Computed values

When PtAu3 [I4/mmm] is calculated with PET-OMAD-S (machine-learned potential), the unit cell volume (16 atoms) is 261.9 Å³.

We ran r²SCAN on TaNb5Sn2 [P-4m2] and found that its unit cell volume is 149.0 Å³ and its number of formula units Z is 1.